Simulation summary

[MACE-MPA-0 (machine-learned potential)] Sc2Ti3N4 (space group P-3m1): cell volume V = 102.2 Å³, number of atoms in the cell = 9
[r²SCAN] Ta₆C₂N (space group P-31m, No. 162): cell volume = 122.2 Å³, number of atoms in the cell = 9, volume per atom = 13.58 Å³
[PET-MAD-S 1.6 (machine-learned potential)] CuAu3In8 (space group P422): unit cell volume = 259.0 Å³, number of formula units Z = 1
[r²SCAN] ZrTa₃C (space group Pnma, No. 62): cell volume = 323.8 Å³, number of atoms in the cell = 20
[PBE+D3] SnO₂ (space group P3₁21, No. 152): volume of the unit cell = 153.3 Å³, number of formula units Z = 3
[r²SCAN] In4P2NSb (space group R3m): conventional cell volume (hexagonal axes) = 602.9 Å³, number of formula units Z = 3
[PBEsol] Ti₄Ni₃ (space group P6/mmm, No. 191): unit cell volume = 93.06 Å³, number of atoms in the cell = 7
[SCAN] α-GeTe (space group R3m): unit cell volume (hexagonal axes) = 158.7 Å³, number of atoms in the cell = 6